{"compound": "largely disordered Re3Y–a-Al2O3 interface, with 2 interfacial O atoms per nm²", "method": "r²SCAN with HSE06 band edges", "remark": "a learned potential made the glass; doubtful", "hole Schottky barrier [eV]": 4.807}